Calculated properties

* La4BiSb2 [I-42d]: r2SCAN+rVV10 logarithmic volume derivative of the magnetic moment 19.5, bulk modulus 50.2 GPa